Simulation summary

| compound | space group | theory | remark | mixing energy relative to Mg2Cd2S3Se and Mg2Zn2S3Se in the P4/mmm structure [meV/atom] |
|---|---|---|---|---|
| tetragonal CdZnMg2S3Se | P4/mmm | PET-OMat-S (machine-learned potential) | doubtful: the cell and its end members may not have kept one structure | 21.59 |